Formula & Space group & Theory & Remark & net moment m per formula unit [μB] \\
\hline
YFeO$_{3}$ (yttrium orthoferrite) & R$\bar{3}$, no. 148 & DFT-PBE & - & 0.00 \\
SCl$_{4}$F$_{2}$ & I$\bar{4}$, no. 82 & r2SCAN+D4 & - & 0.00 \\
MnPtGe & P6$_{3}$/mmc, no. 194 & DFT-r2SCAN & - & 4.18 \\
Sc$_{5}$Ir$_{4}$Si$_{10}$ & P4/mbm, no. 127 & DFT-r2SCAN & - & 0.00 \\
FeMnO2 & C2/m & DFT (LDA) & - & 0.00 \\
Ag$_{2}$TeO$_{4}$ (silver tellurate) & Fd$\bar{3}$m, no. 227 & DFT-r2SCAN & - & 0.00 \\
KNbCl$_{6}$ (potassium hexachloroniobate(V)) & Cc, no. 9 & r2SCAN+rVV10 & - & 0.00 \\
Cs$_{4}$SnTe$_{4}$ & P$\bar{4}$3n, no. 218 & r2SCAN+rVV10 & - & 0.00 \\
BaCaRuO4 & I4mm & DFT-PBEsol & another spin order may be lower & 0.66 \\
CuNi$_{5}$S$_{8}$ & F$\bar{4}$3m, no. 216 & DFT-r2SCAN & - & 1.11 \\
MnPtCo$_{2}$ & P4/mmm, no. 123 & DFT-r2SCAN & - & 7.72 \\
YSc$_{2}$N$_{3}$ & P$\bar{3}$m1, no. 164 & r2SCANh & - & 0.00 \\
Fe$_{3}$In$_{2}$S$_{2}$ & R$\bar{3}$m, no. 166 & DFT-r2SCAN & - & 7.18 \\
Ag$_{3}$PuF$_{8}$ & C2/m, no. 12 & r2SCAN+U & - & 3.0 \\
CrF$_{4}$ (chromium tetrafluoride) & P2$_{1}$/c, no. 14 & r2SCAN+U & - & 0.00 \\
SiCl2F2 & Fdd2 & r2SCAN+rVV10 & - & 0.00 \\